1. Sr2AuP (P21/m): r2SCAN+rVV10 √⟨u²⟩ per Cartesian component for Sr at 298 K 0.103 angstrom, √⟨u²⟩ per Cartesian component for Au at 298 K 0.117 angstrom, √⟨u²⟩ per Cartesian component for P at 298 K 0.106 angstrom
2. Lu2GeO5 (P2_1/c, #14): r²SCAN √⟨u²⟩ per Cartesian component for Lu at 298 K 0.066 angstrom, √⟨u²⟩ per Cartesian component for Ge at 298 K 0.062 angstrom, √⟨u²⟩ per Cartesian component for O at 298 K 0.083 angstrom
3. Sr3AgF7 (Cmcm, #63): r²SCAN √⟨u²⟩ per Cartesian component for Ag at 298 K 0.177 angstrom, √⟨u²⟩ per Cartesian component for Sr at 298 K 0.100 angstrom, √⟨u²⟩ per Cartesian component for F at 298 K 0.128 angstrom
4. Rb2MnTe2 (Ibam, #72): r2SCAN+rVV10 √⟨u²⟩ per Cartesian component for Rb at 298 K 0.169 angstrom, √⟨u²⟩ per Cartesian component for Mn at 298 K 0.141 angstrom, √⟨u²⟩ per Cartesian component for Te at 298 K 0.152 angstrom